First-principles data

| Formula | Symmetry | Functional | Remark | Result |
|---|---|---|---|---|
| BiPr2O2 | I4/mmm | DFT-r2SCAN | 4f moments left out | total magnetic moment 0.00 μB per formula unit |
| Cd2TeS | Pna21 | HSEsol | - | net magnetic moment 0.00 μB per formula unit |
| SrCdC2O6 | R-3 | DFT-r2SCAN | - | net magnetic moment 0.00 μB per formula unit |
| NbFeOsGa | F-43m | DFT-r2SCAN | - | magnetic moment 0.00 μB per formula unit |
| Bi2CoO6 | P-31m | DFT-r2SCAN | doubtful: two programs disagree under PBEsol; other calculations of this phase find no net moment | net magnetic moment 3.06 μB/formula unit |
| FeNbO4 (iron(III) niobate) | I41md | DFT-r2SCAN | - | magnetic moment per formula unit 0.00 μB |
| Sc2PbS | P63/mmc | rev-vdW-DF2 | - | total magnetic moment per formula unit 0.00 μB |
| InBaF6 | P2/c | DFT-r2SCAN | - | magnetic moment 0.00 μB/formula unit |